{"formula": "ordered BeTe0.5Se0.5", "sg": "No. 115", "xc": "r2SCAN+rVV10", "ΔE_f [eV atom⁻¹]": -0.7}
{"formula": "CdBr2Cl3", "sg": "No. 1", "case": "without spin polarization", "xc": "r2SCAN+rVV10", "cell volume per atom [Å³/atom]": 28}
{"formula": "BaVO3Cl", "sg": "No. 62", "xc": "r2SCAN", "vibrational contribution to the free energy at 50 K [meV atom⁻¹]": 59, "vibrational contribution to the free energy at 100 K [meV atom⁻¹]": 56, "vibrational contribution to the free energy at 200 K [meV atom⁻¹]": 42, "vibrational contribution to the free energy at 298 K [meV atom⁻¹]": 20, "vibrational contribution to the free energy at 600 K [meV atom⁻¹]": -85, "vibrational contribution to the free energy at 1000 K [meV atom⁻¹]": -280}
{"formula": "SrInI2Br", "sg": "No. 63", "xc": "HSE06", "calculated direct band gap [eV]": 3.79, "calculated E_gap with SO coupling [eV]": 3.39, "calculated minimum direct band gap with spin-orbit coupling [eV]": 3.69}
{"formula": "NbSiSe", "sg": "No. 129", "xc": "r2SCAN+rVV10", "exfoliation energy normalised by in-plane area [meV Å⁻²]": 27.2, "exfoliation energy E_exf [meV atom⁻¹]": 53, "monolayer DOS at E_F [per eV per atom]": 0.35, "Φ_monolayer [eV]": 4.64, "single-layer thickness (outermost atoms, center to center) [angstrom]": 6.44}
{"formula": "Sr6SeS5", "sg": "C2/m", "xc": "r2SCAN with spin–orbit coupling", "depth of the split-off band below the valence-band maximum [eV]": 0.17, "spin splitting of the valence band [meV]": 0.00, "linear spin-splitting coefficient for holes [eV Å]": 0.00, "conduction band spin-splitting energy [meV]": 0.00, "conduction-band spin-splitting coefficient α [eV Å]": 0.00}
{"formula": "Ba3SrNb2O9", "sg": "No. 176", "xc": "a fit to the RPA's screening (on r2SCAN's bands)", "screening parameter μ [Å⁻¹]": 1.37}
{"formula": "(100)-oriented perovskite SrIrO3 surface", "case": "11.2 Å slab", "xc": "HSE06", "remark": "doubtful: it includes the strain energy of another functional's geometry", "E_surf [J/m²]": 1.5}